Simulation summary

Crystal; Space group; Functional; Im ε_inter at ħω = 3 eV; Im ε_inter at ħω = 5 eV
Y2CoCdC; P4/mmm; r²SCAN; 11; 4.7